Within r2SCAN, Ag2HgSiSTe3 in Cm is found to have a cell volume (16 atoms) of 469.8 Å³ and a volume per atom of 29.36 Å³.
Within PBEsol, intermetallic VAg₂ in P6/mmm, #191 (remark: not the ground state; doubtful) is found to have a volume of the conventional unit cell (3 atoms) of 46.63 Å³.